Calculated properties

crystal  space group  theory  result
Cs6AuH3Br2  C2/m  r2SCAN+rVV10  average volume of cesium atoms by Bader partitioning 41.5 Å3; average volume of gold atoms by Bader partitioning 49.2 Å3; average volume of hydrogen atoms by Bader partitioning 21.8 Å3; average volume of bromine atoms by Bader partitioning 46.6 Å3
LaRuSn3  Pm-3n  r²SCAN  average volume of lanthanum atoms by Bader partitioning 22.6 Å3; average volume of ruthenium atoms by Bader partitioning 21.3 Å3; average volume of tin atoms by Bader partitioning 24.8 Å3
Cs3La3HfS8  R-3m  r2SCAN+rVV10  average volume of cesium atoms by Bader partitioning 37.3 Å3; average volume of lanthanum atoms by Bader partitioning 21.6 Å3; average volume of hafnium atoms by Bader partitioning 12.8 Å3; average volume of sulfur atoms by Bader partitioning 34.0 Å3
Ga2AlTe3  C2/m  r2SCAN+rVV10  average volume of gallium atoms by Bader partitioning 21.2 Å3; average volume of aluminum atoms by Bader partitioning 9.3 Å3; average volume of tellurium atoms by Bader partitioning 44.5 Å3
L12 Co3Al  -  r²SCAN  average volume of cobalt atoms by Bader partitioning 13.5 Å3; average volume of aluminum atoms by Bader partitioning 5.7 Å3
Ca3Mg2In  Cmmm  r²SCAN  average volume of calcium atoms by Bader partitioning 17.2 Å3; average volume of magnesium atoms by Bader partitioning 39.2 Å3; average volume of indium atoms by Bader partitioning 50.0 Å3
La6ZnSb15  Imm2  r2SCAN+rVV10  average volume of lanthanum atoms by Bader partitioning 23.4 Å3; average volume of zinc atoms by Bader partitioning 16.2 Å3; average volume of antimony atoms by Bader partitioning 33.4 Å3
Y6PdSb2  P-62m  r2SCAN+rVV10  average volume of yttrium atoms by Bader partitioning 20.3 Å3; average volume of palladium atoms by Bader partitioning 39.6 Å3; average volume of antimony atoms by Bader partitioning 42.6 Å3
Al2(SO4)(OH)3Cl·6H2O  C2/c  r2SCAN+rVV10  average volume of aluminum atoms by Bader partitioning 3.2 Å3; average volume of hydrogen atoms by Bader partitioning 1.7 Å3; average volume of sulfur atoms by Bader partitioning 3.6 Å3; average volume of chlorine atoms by Bader partitioning 31.7 Å3; average volume of oxygen atoms by Bader partitioning 16.3 Å3
Ni3CuSi6  R-3m  r²SCAN  average volume of nickel atoms by Bader partitioning 13.2 Å3; average volume of copper atoms by Bader partitioning 13.2 Å3; average volume of silicon atoms by Bader partitioning 13.0 Å3
YTi4Co5  P4/mmm  r²SCAN  average volume of yttrium atoms by Bader partitioning 15.0 Å3; average volume of titanium atoms by Bader partitioning 10.0 Å3; average volume of cobalt atoms by Bader partitioning 17.7 Å3
YAtBr2  C2/m  r2SCAN+rVV10  average volume of yttrium atoms by Bader partitioning 15.3 Å3; average volume of astatine atoms by Bader partitioning 55.7 Å3; average volume of bromine atoms by Bader partitioning 40.5 Å3
La2CuSbS6  P21/c  r²SCAN  average volume of lanthanum atoms by Bader partitioning 20.7 Å3; average volume of copper atoms by Bader partitioning 11.5 Å3; average volume of antimony atoms by Bader partitioning 15.6 Å3; average volume of sulfur atoms by Bader partitioning 25.5 Å3
Sr2Au3Ga4Sn  P-4m2  r²SCAN  average volume of strontium atoms by Bader partitioning 19.2 Å3; average volume of gold atoms by Bader partitioning 27.9 Å3; average volume of gallium atoms by Bader partitioning 18.1 Å3; average volume of tin atoms by Bader partitioning 25.5 Å3
Ba3InGe  Fmmm  r²SCAN  average volume of barium atoms by Bader partitioning 33.2 Å3; average volume of indium atoms by Bader partitioning 52.6 Å3; average volume of germanium atoms by Bader partitioning 44.5 Å3
La2PI2  P-3m1  r2SCAN+rVV10  average volume of lanthanum atoms by Bader partitioning 23.4 Å3; average volume of phosphorus atoms by Bader partitioning 33.0 Å3; average volume of iodine atoms by Bader partitioning 48.0 Å3
Sc12C5O  C2/m  r²SCAN  average volume of scandium atoms by Bader partitioning 16.7 Å3; average volume of carbon atoms by Bader partitioning 19.0 Å3; average volume of oxygen atoms by Bader partitioning 13.4 Å3
PbPdIO6  C2  r²SCAN  average volume of lead atoms by Bader partitioning 22.1 Å3; average volume of palladium atoms by Bader partitioning 13.1 Å3; average volume of iodine atoms by Bader partitioning 8.9 Å3; average volume of oxygen atoms by Bader partitioning 14.4 Å3
MnOCl  P21/m  r2SCAN+U+rVV10  average volume of manganese atoms by Bader partitioning 8.8 Å3; average volume of oxygen atoms by Bader partitioning 12.5 Å3; average volume of chlorine atoms by Bader partitioning 28.5 Å3
Au2InGaO6  C2/c  r²SCAN  average volume of gold atoms by Bader partitioning 16.0 Å3; average volume of indium atoms by Bader partitioning 12.1 Å3; average volume of gallium atoms by Bader partitioning 7.5 Å3; average volume of oxygen atoms by Bader partitioning 11.3 Å3
ScHfAu4  P4/mmm  r²SCAN  average volume of scandium atoms by Bader partitioning 10.2 Å3; average volume of hafnium atoms by Bader partitioning 12.9 Å3; average volume of gold atoms by Bader partitioning 21.7 Å3
Mg3Rh  Pmmn  r²SCAN  average volume of magnesium atoms by Bader partitioning 6.8 Å3; average volume of rhodium atoms by Bader partitioning 48.9 Å3
MgAgAu6  P-6m2  r²SCAN  average volume of magnesium atoms by Bader partitioning 5.7 Å3; average volume of silver atoms by Bader partitioning 15.0 Å3; average volume of gold atoms by Bader partitioning 19.8 Å3
CoIr5Ga6  Cmmm  r²SCAN  average volume of cobalt atoms by Bader partitioning 11.6 Å3; average volume of iridium atoms by Bader partitioning 18.2 Å3; average volume of gallium atoms by Bader partitioning 10.1 Å3